Computed values

| crystal | symmetry | functional | remark | result |
|---|---|---|---|---|
| SrLaAgSSe$_2$ | Cmcm | DFT-HSE06 | - | volume of the conventional unit cell (Z = 4) 635.4 Å³; volume per atom 26.47 Å³ |
| YAu$_5$ | P4/mmm | r2SCAN-L | - | cell volume V 119.2 Å³; number of atoms in the cell 6; volume per atom 19.86 Å³ |
| Sc$_2$SbTe | P4/mmm | DFT-PBEsol | - | conventional cell volume (Z = 1) 97.78 Å³ |
| Sr$_2$NaO$_2$I | R$\bar{3}$m | DFT-PBEsol | - | volume of the conventional unit cell (hexagonal axes, 18 atoms) 447.3 Å³ |
| Fr$_4$AgBr$_3$ | Cmmm | DFT-r2SCAN | - | conventional cell volume (Z = 2) 851.0 Å³ |
| AgB$_3$O$_5$ | Pna2$_1$ | r2SCANh | - | unit cell volume (36 atoms) 331.9 Å³; volume per atom 9.220 Å³ |
| VMnNi$_{14}$ | P4/mmm | DFT-r2SCAN | - | conventional cell volume (Z = 1) 172.8 Å³ |
| Cu$_3$AgPb$_2$Te$_6$ | P1 | SevenNet-0 (machine-learned potential) | - | unit cell volume (12 atoms) 385.6 Å³ |
| GaAlBAs$_2$P | P1 | DFT-PBEsol | doubtful: it relaxed to a cell whose proportions differ from the given one's by over 8% | unit-cell volume 223.8 Å³; number of atoms in the cell 12 |
| BaSr2MgSe4 | Cmcm | r2SCAN+rVV10 | - | unit cell volume 973.4 Å³; number of atoms in the cell 32 |
| InSb$_2$GaAlAs$_5$ | Cm | MACE-MPA-0 (machine-learned potential) | - | unit cell volume 567.1 Å³; number of atoms in the cell 20 |
| LuC2 | C2/m | PET-OMat-S (machine-learned potential) | - | volume of the unit cell 147.9 Å³; number of atoms in the cell 12 |